Simulation summary

a crystalline HfNbC₂ gate electrode on a-Al₂O₃ was studied in DFT-r2SCAN (remark: a learned potential made the glass), where its work function of the metal surface exposed by separating the interface equals 3.385 eV and its rigid work of separation equals 1.355 J/m^2.

Within DFT-r2SCAN, a crystalline AgCd gate electrode on a-HfSiO₄ (remark: a learned potential made the glass) is found to have a work function of the metal surface exposed by separating the interface of 4.381 eV and a rigid work of separation of 0.259 J/m^2.